DFT results

Holes in MgMo2O7 in P21 was studied in HSE06 + spin-orbit coupling (remark: The holes are so heavy that they may hop rather than move in bands, which the calculation assumes), where its Seebeck coefficient (1e+18 cm⁻³ doping, 300 K) equals 824 μV K⁻¹, its Seebeck coefficient (1e+19 cm⁻³ doping, 300 K) equals 625 μV K⁻¹, its Seebeck coefficient (1e+20 cm⁻³ doping, 300 K) equals 426 μV K⁻¹ and its Seebeck coefficient (1e+21 cm⁻³ doping, 300 K) equals 224 μV K⁻¹. Conduction electrons in defect chalcopyrite mercury gallium telluride was studied in HSE06 + spin-orbit coupling, where its Seebeck coefficient (1e+18 cm⁻³ doping, 300 K) equals -371 μV K⁻¹, its Seebeck coefficient (1e+19 cm⁻³ doping, 300 K) equals -194 μV K⁻¹ and its Seebeck coefficient (1e+20 cm⁻³ doping, 300 K) equals -74 μV K⁻¹.